DFT results

According to PBEsol, Hf2TiVO8 (P2) (uniaxial strain ε = +1.2% along [010]) has a magnetic moment per atom of 0.08 μ_B/atom.